DFT results

When P substituting for Se in Ag3AuSe2 (I4132) (1 in 8) is calculated with PET-OMAD-S (machine-learned potential), the ΔE_sub is 0.71 eV.
When antimony(0001) on molybdenum trioxide (100) is calculated with r2SCAN+rVV10, the smallest cross-interface atomic separation is 2.99 Å and the interface dipole is -2.04 eV.